crystal  symmetry  theory  result
C4H16Cl6N2Sn  Pnnm, No. 58  r²SCAN+rVV10  electron density of states mass 1.2 m_e; effective density of conduction states at 300 K 3.3e+19 per cm³; distance to the next conduction band 0.08 eV; hole mass 2.7 m_e; hole density of states mass 6.0 m_e; effective density of valence states at 300 K 3.7e+20 per cm³
K3InV2O8  P-3m1  r2SCAN  electron density of states mass 12 m_e; effective density of conduction states at 300 K 1.1e+21 per cm³; distance to the next conduction band 0.12 eV; hole mass 3.2 m_e; hole density of states mass 11 m_e; effective density of valence states at 300 K 8.6e+20 per cm³
MgCoSi2O6  C2/c, No. 15  r²SCAN+U  electron density of states mass 26 m_e; effective density of conduction states at 300 K 3.3e+21 per cm³; distance to the next conduction band of its spin 0.00 eV; hole mass 12 m_e; hole density of states mass 10 m_e; effective density of valence states at 300 K 8e+20 per cm³
C14H20O4  P-1, No. 2  r²SCAN+rVV10  electron density of states mass 5.6 m_e; effective density of conduction states at 300 K 3.3e+20 per cm³; distance to the next conduction band 0.01 eV; hole mass 15 m_e; hole density of states mass 7.6 m_e; effective density of valence states at 300 K 5.3e+20 per cm³